First-principles data

Within MACE-MPA-0 (machine-learned potential), blue gold (AuIn₂) is found to have a cell volume V (Z = 4) of 300.2 Å³.
Within r²SCAN+U, CaCo₂Sb₂O₈ [Cmc2₁, No. 36] is found to have a cell volume V (52 atoms) of 662.0 Å³.
Within SevenNet-0 (machine-learned potential), ordered K₀.₅Li₀.₅NbO₃ [R3, No. 146] is found to have a cell volume V (hexagonal axes) of 472.1 Å³ and a number of atoms in the cell of 30.
Er₂Mo₂C₃ [C2/m, No. 12] was studied in r2SCAN, where its cell volume V equals 202.6 Å³, its number of atoms in the cell equals 14 and its volume per atom equals 14.47 Å³.